Formula	Symmetry	Method	Result
tetragonal In2AlPAs2	I-4m2, no. 119	DFT (LDA)	cell volume V (12 atoms) 297.9 Å³
cubic Li-Ag-Sn compound Li2AgSn	F-43m, no. 216	DFT-r2SCAN	cell volume V (Z = 4) 280.0 Å³
cubic titanium nickel antimonide (TiNiSb)	F-43m, no. 216	DFT-PBEsol	cell volume V 202.7 Å³; number of formula units Z 4; volume per atom 16.89 Å³
rhombohedral ordered Al0.5InGa0.5O3	R3, no. 146	DFT-PBEsol	cell volume V (hexagonal axes, 30 atoms) 326.7 Å³
orthorhombic magnesium palladium arsenide (MgPd2As)	Pnma, no. 62	DFT-r2SCAN	cell volume V 266.4 Å³; number of atoms in the cell 16
Pd4Ag3	I4/mmm	DFT-PBEsol	cell volume V (Z = 2) 215.1 Å³
beta-cristobalite SiO2	I-42d, no. 122	DFT-PBEsol	cell volume V 182.0 Å³; number of atoms in the cell 12; volume per atom 15.17 Å³
MgZn2Se3	Immm	MACE-MPA-0 (machine-learned potential)	cell volume V 237.6 Å³; number of formula units Z 2